Computed values

crystal  space group  method  Al-site V<sub>zz</sub> [×10²¹ V/m²]  EFG asymmetry parameter η at the Al site  Al quadrupolar coupling magnitude [MHz]  highest nuclear quadrupole resonance frequency of aluminum [MHz]
Ti<sub>2</sub>VNiIr<sub>2</sub>Al<sub>2</sub>  P-4m2, #115  r2SCAN meta-GGA  -0.62  0.96  2.20  0.587